{"compound": "Ti3V3Si2B", "space_group": "P-62m", "method": "DFT-r2SCAN", "conventional cell volume (Z = 1) [Å³]": 121.2}
{"compound": "Sn2LiNaBr6", "space_group": "R3", "method": "DFT-PBEsol", "conventional cell volume (hexagonal axes) [Å³]": 909.2, "number of formula units Z": 3}